DFT results

monoclinic NaSmCoWO6 (P2_1, #4) / r2SCAN+U / average on-site IFC (Na) 49 N/m / average on-site IFC (Sm) 221 N/m / average on-site IFC (Co) 165 N/m / average on-site IFC (W) 684 N/m / average on-site IFC (O) 215 N/m
FeRuP4 (P2/m) / DFT-r2SCAN / average on-site IFC (Fe) 301 N/m / average on-site IFC (Ru) 360 N/m / average on-site IFC (P) 239 N/m
orthorhombic ruthenium disulfide (Pnnm, #58) / DFT-r2SCAN / average on-site IFC (Ru) 317 N/m / average on-site IFC (S) 230 N/m
trigonal LaMgCuP2 (P3m1, #156) / DFT-r2SCAN / average on-site IFC (La) 128 N/m / average on-site IFC (Mg) 107 N/m / average on-site IFC (Cu) 36 N/m / average on-site IFC (P) 127 N/m
CrF5 (Pbcm) / r2SCAN+U+rVV10 / average on-site IFC (Cr) 743 N/m / average on-site IFC (F) 188 N/m
RuB (Immm) / DFT-r2SCAN / average on-site IFC (Ru) 326 N/m / average on-site IFC (B) 208 N/m
orthorhombic Mg2NiO3 (Immm, #71) / r2SCAN+U / average on-site IFC (Mg) 188 N/m / average on-site IFC (Ni) 210 N/m / average on-site IFC (O) 195 N/m
1H-CaAlSi / DFT-r2SCAN / average on-site IFC (Ca) 63 N/m / average on-site IFC (Al) 133 N/m / average on-site IFC (Si) 134 N/m
orthorhombic Ba2Y3Si2O8F5 (Pba2, #32) / DFT-r2SCAN / average on-site IFC (Ba) 102 N/m / average on-site IFC (Y) 251 N/m / average on-site IFC (Si) 744 N/m / average on-site IFC (O) 276 N/m / average on-site IFC (F) 85 N/m
trirutile Cr2WO6 / r2SCAN+U / average on-site IFC (Cr) 345 N/m / average on-site IFC (W) 563 N/m / average on-site IFC (O) 255 N/m
orthorhombic SnO(SeO3) (Ima2, #46) / DFT-r2SCAN / average on-site IFC (Sn) 399 N/m / average on-site IFC (Se) 539 N/m / average on-site IFC (O) 242 N/m
rhombohedral CdInSbS (R3m, #160) / r2SCAN+rVV10 / average on-site IFC (Cd) 64 N/m / average on-site IFC (In) 140 N/m / average on-site IFC (Sb) 152 N/m / average on-site IFC (S) 96 N/m
tetragonal K2SrV4O12 (P4/nbm, #125) / DFT-r2SCAN / average on-site IFC (K) 40 N/m / average on-site IFC (Sr) 101 N/m / average on-site IFC (V) 794 N/m / average on-site IFC (O) 256 N/m
Sb2Te3 (P-3m1) / r2SCAN+rVV10 / average on-site IFC (Sb) 70 N/m / average on-site IFC (Te) 66 N/m
orthorhombic FeIn2PuO8 (Cmmm, #65) / r2SCAN+U / average on-site IFC (Fe) 200 N/m / average on-site IFC (In) 254 N/m / average on-site IFC (Pu) 749 N/m / average on-site IFC (O) 176 N/m
triclinic InSnVF6 (P1, #1) / r2SCAN+U+rVV10 / average on-site IFC (In) 40 N/m / average on-site IFC (Sn) 131 N/m / average on-site IFC (V) 388 N/m / average on-site IFC (F) 99 N/m
triclinic AgZn2WO6 (P1, #1) / DFT-r2SCAN / average on-site IFC (Ag) 189 N/m / average on-site IFC (Zn) 165 N/m / average on-site IFC (W) 596 N/m / average on-site IFC (O) 223 N/m
LaAl3(BO3)4 (R32) / DFT-r2SCAN / average on-site IFC (La) 238 N/m / average on-site IFC (Al) 301 N/m / average on-site IFC (B) 632 N/m / average on-site IFC (O) 368 N/m
tetragonal KCuO (I4/mmm, #139) / DFT-r2SCAN / average on-site IFC (K) 43 N/m / average on-site IFC (Cu) 200 N/m / average on-site IFC (O) 192 N/m
triclinic Sr2CrN3 (P-1, #2) / DFT-r2SCAN / average on-site IFC (Sr) 105 N/m / average on-site IFC (Cr) 637 N/m / average on-site IFC (N) 223 N/m
orthorhombic C8H4CuN2O4 (Pnma, #62) / r2SCAN+rVV10 / average on-site IFC (Cu) 192 N/m / average on-site IFC (C) 792 N/m / average on-site IFC (O) 396 N/m / average on-site IFC (N) 667 N/m / average on-site IFC (H) 237 N/m
tetragonal PtGaO4 (I4_1md, #109) / DFT-r2SCAN / average on-site IFC (Pt) 730 N/m / average on-site IFC (Ga) 236 N/m / average on-site IFC (O) 267 N/m
monoclinic Ga2Te2S (Cc, #9) / r2SCAN+rVV10 / average on-site IFC (Ga) 145 N/m / average on-site IFC (Te) 118 N/m / average on-site IFC (S) 132 N/m
monoclinic SrAg2RhF8 (P2/m, #10) / DFT-r2SCAN / average on-site IFC (Ag) 82 N/m / average on-site IFC (Sr) 100 N/m / average on-site IFC (Rh) 619 N/m / average on-site IFC (F) 105 N/m